r2SCAN meta-GGA predicts that SrPd2Au4 (I4/mmm) has an E_form of -0.5 eV/atom.

r2SCAN+rVV10 gives Hf6WSi (No. 200) (remark: doubtful: it includes the strain energy of another functional's geometry) an E_form of 0.0 eV/atom.

r2SCAN+U predicts that CuCrF6 (No. 148) has an E_form of -2.4 eV/atom.

r2SCAN meta-GGA gives VW7 (No. 123) an E_form of -0.1 eV/atom.

PBEsol+D3 gives RbAuTeSe2 (No. 15) an E_form of -0.4 eV/atom.

PBE+U gives orthorhombic LuFeO3 (No. 62) an E_form of -2.7 eV/atom.

SCAN+rVV10 predicts that HgZn2S2Se (No. 44) has an E_form of -0.7 eV/atom.

HSE06 hybrid DFT predicts that FeAsP (No. 10) has an E_form of -0.1 eV/atom.

r2SCAN meta-GGA predicts that Ca2Cu2Al (No. 15) has an E_form of -0.2 eV/atom.

rSCAN predicts that ordered In0.5Al0.5P0.25Sb0.75 (No. 156) (remark: doubtful: it includes the strain energy of another functional's geometry) has an E_form of -0.3 eV/atom.

r2SCAN+rVV10 predicts that Cu3Ga3Te4Se2 (No. 9) has an E_form of -0.4 eV/atom.

r2SCAN meta-GGA gives CdB2O2(OH)4 (C2/c) an E_form of -1.7 eV/atom.

r2SCAN meta-GGA gives layered perovskite Sr2VO4 an E_form of -3.0 eV/atom.

r2SCAN+rVV10 gives Eu4OCl6 (No. 186) an E_form of -2.9 eV/atom.

MACE-MPA-0+D3(BJ) (machine-learned potential) predicts that LiCd2AlTe4 (No. 121) has an E_form of -0.5 eV/atom.

DFT (PBEsol) gives Cs2Cd2OSe2 (No. 12) an E_form of -1.0 eV/atom.

PET-OMat-S (machine-learned potential) predicts that UCo4Sn (No. 216) has an E_form of -0.1 eV/atom.

r2SCAN meta-GGA gives CuHfWS4 (No. 44) an E_form of -1.0 eV/atom.

BEEF-vdW, with its ensemble's spread gives orthorhombic Cr3C2 an E_form of -0.1 eV/atom. In the lab, it shows a formation enthalpy of -87.8 kJ/mol (orthorhombic, 298 K).

DFT (PBEsol) predicts that Au2AgZn4 (No. 166) has an E_form of -0.2 eV/atom.

r2SCAN meta-GGA predicts that Zr6Ru5Pd (No. 71) has an E_form of -0.7 eV/atom.

r2SCAN+U predicts that Li4CrNbW2O12 (P1) has an E_form of -2.5 eV/atom.

r2SCAN+U predicts that KCu4(AsO4)3 (C2/c) has an E_form of -1.3 eV/atom.

r2SCAN meta-GGA predicts that GdScO3 (No. 167) has an E_form of -3.7 eV/atom.